First-principles data

At the r2SCAN meta-GGA level, Zr₃MnRh₂ in Cmmm shows a V/N of 17.8 Å^3/atom.